First-principles data

[r²SCAN+rVV10] ThCaP2 (R-3m, no. 166): distance to the next valence band = 0.00 eV
[r²SCAN with HSE06 band edges] ZnPdF6 (R-3), Li on Zn's site (remark: further charges may be stable): unpaired electrons (charge 0) = 1, unpaired electrons (charge -1) = 0.00
[r2SCAN] GaCd2AgS4 (I-42m, no. 121): highest phonon frequency = 362 cm-1, highest longitudinal phonon frequency at gamma = 362 cm-1, mean phonon frequency = 183 cm-1, Debye temperature of the mean phonon frequency = 352 K, widest phonon gap = 40 cm-1, zero point energy = 34.1 meV/atom
[r2SCAN] CuIr8Y3 (R3m, no. 160): unscreened plasma energy of free electrons = 3.13 eV, least unscreened plasma energy over polarisations = 2.97 eV, plasmonic quality −ε1/ε2 at 633 nm = 0.31, sunlight absorbed by an opaque piece = 33 %, daylight through a 10 nm film = 13 %, width of hyperbolic range = 0.00 eV
[HSE06 + spin-orbit coupling] Sn2S3 (P2_1/m, no. 11): undoped Seebeck coefficient (best conducting, 600 K) = 439 μV/K, undoped Seebeck coefficient (best conducting, 900 K) = 185 μV/K, undoped Seebeck coefficient (second, 600 K) = -261 μV/K, undoped Seebeck coefficient (second, 900 K) = -223 μV/K, undoped Seebeck coefficient (third, 600 K) = -847 μV/K, undoped Seebeck coefficient (third, 900 K) = -533 μV/K
[r²SCAN+rVV10 with HSE06 band edges] tetragonal Nb5Si3(110) on a cubic ZrO2(110) substrate (remark: this method failed a lab check: a barrier's change between two metals on one substrate): electron barrier = 1.19 eV, hole barrier = 3.81 eV
[r²SCAN+rVV10] Zr4Se7S (P3m1): volume = 25 Å³ per atom
[r²SCAN+U and HSE06] CrSr3SbO7 (I4mm, no. 107): static dielectric constant = 16
[HSE06 + spin-orbit coupling] WNa6P4 (P6_3mc, no. 186): undoped conductivity over relaxation time (a, 900 K) = 0.00014 ×10¹⁸ per Ω m s, undoped conductivity over relaxation time (c, 900 K) = 0.00032 ×10¹⁸ per Ω m s
[r2SCAN] CdSO4 (Cmcm) (remark: without LO-TO splitting): highest zone-center phonon = 1232 cm⁻¹
[r²SCAN+U+rVV10] MnCs3Br5 (I4/mcm, no. 140): rms displacement at 298 K (Cs, c) = 0.184 Å, rms displacement at 298 K (Cs, perpendicular to c) = 0.168 Å, rms displacement at 298 K (Mn, c) = 0.138 Å, rms displacement at 298 K (Mn, perpendicular to c) = 0.168 Å, rms displacement at 298 K (Br, c) = 0.187 Å, rms displacement at 298 K (Br, perpendicular to c) = 0.187 Å
[B3LYP] Magnéli phase V5O9: spin moment of V = 1.53 μB
[r2SCAN] AlAuPtPd (P4mm, no. 99): bulk modulus = 181 GPa
[r2SCAN] Mo6CaSe8 (R-3, no. 148): unscreened plasma energy of free electrons = 1.06 eV, lowest plasmon = 20.40 eV, sunlight absorbed by an opaque piece = 63 %, daylight through a 10 nm film = 32 %, width of hyperbolic range = 0.00 eV, mean interband ε2 from 800 to 2500 nm = 5.7
[r2SCAN] SrDyAl3O7 (Cmm2): hole mass (along c) = 2.8 m_e, hole mass (along b) = 7.5 m_e
[PBEsol] Rh2LaSrN2 (P-4m2, no. 115): density of states within about 0.2 eV of the Fermi level = 0.349 states/eV per atom, shear modulus (Hill average) = 49.72 GPa, Young's modulus (Hill average) = 131.2 GPa, elastic constant C11 = 327.1 GPa, elastic constant C12 = 70.69 GPa, elastic constant C13 = 61.56 GPa